DFT results

r²SCAN+rVV10 run on trigonal ordered WTe1.5Se0.5 [P3m1] (remark: with spin-orbit coupling) finished: energy above competing phases = 57 meV/atom
r²SCAN run on cubic ordered Hf0.5Ti0.5W2 [F-43m] (remark: with spin-orbit coupling) finished: energy above competing phases = 63 meV/atom
r²SCAN run on V2Cr2C3 [Cmcm] finished: energy above competing phases = 81 meV/atom, cohesive energy = 5.86 eV/atom, states at Fermi level = 0.53 per eV per atom
r²SCAN+rVV10 run on orthorhombic TlGeCl3 [P212121] finished: energy above competing phases = 17 meV/atom, cohesive energy = 3.15 eV/atom
r²SCAN+rVV10 run on tetragonal BaTh3RuS3 [P4/mmm] finished: energy above competing phases = 136 meV/atom
r²SCAN+rVV10 run on monoclinic IrIn31Sb32 [Cm] finished: energy above competing phases = 57 meV/atom, cohesive energy = 2.95 eV/atom, states at Fermi level = 0.05 per eV per atom